MgBeZn2O4 (space group I-42m) / r²SCAN / unit cell volume 165.9 Å³ / number of formula units Z 2 / volume per atom 10.37 Å³
CaGaSn (space group P63/mmc) / GGA-PBEsol / unit-cell volume (Z = 4) 297.1 Å³
orthorhombic InPtCa (space group Pnma) / r²SCAN / unit cell volume (12 atoms) 268.6 Å³
Y2Ir6Ga9 (space group P6/mmm) / r²SCAN / unit cell volume 304.1 Å³ / number of formula units Z 1
orthorhombic PtPdZr4 (space group Cmmm) / r²SCAN / cell volume V 239.6 Å³ / number of atoms in the cell 12
B1 barium sulphide / revTPSS / volume of the unit cell 263.9 Å³ / number of atoms in the cell 8
cubic Cd3ZnO4 (space group P-43m) / GGA-PBEsol / volume of the conventional unit cell 120.4 Å³ / number of formula units Z 1
CSi7 (space group R3m) / PET-OMat-S (machine-learned potential) / cell volume V (hexagonal axes, Z = 3) 427.6 Å³